CoMnO₂(BO₃) (No. 14) by r2SCAN meta-GGA → cell volume V 267.2 Å³, number of formula units Z 4
Li₃YAs₂ (No. 164) by DFT-LDA → volume of the conventional unit cell 98.82 Å³, number of atoms in the cell 6
PbMnZnF₆ (No. 149) by MACE-MPA-0 (machine-learned potential) → volume of the conventional unit cell (9 atoms) 143.3 Å³
orthorhombic tridymite (SiO2) (C2221) by Tersoff (force field) → cell volume 376.9 Å³, number of atoms in the cell 24, volume per atom 15.70 Å³
CaLaCu2As2 (P-3m1) by r2SCAN meta-GGA → unit-cell volume 124.2 Å³, number of formula units Z 1, volume per atom 20.70 Å³
La₆Co₂Pd (No. 163) by GGA-PBEsol → unit cell volume (Z = 2) 539.4 Å³
NpCl₆ (No. 148) by r2SCAN+rVV10 → unit-cell volume (hexagonal axes) 594.3 Å³, number of formula units Z 3
X1 phase YSO by r2SCAN meta-GGA → unit cell volume 399.7 Å³, number of atoms in the cell 32, volume per atom 12.49 Å³
MgLa₂ (No. 139) by r2SCAN+rVV10 → volume of the conventional unit cell 196.1 Å³, number of atoms in the cell 6, volume per atom 32.68 Å³
Th2Ag (I4/mcm) by GGA-PBEsol → unit cell volume 321.3 Å³, number of formula units Z 4
CsPd₂Se₂ (No. 139) by r2SCAN meta-GGA → conventional cell volume (Z = 2) 260.8 Å³
SnSi3C4 (R3m) by PET-OMAD-S (machine-learned potential) → volume of the unit cell (hexagonal axes) 280.1 Å³, number of formula units Z 3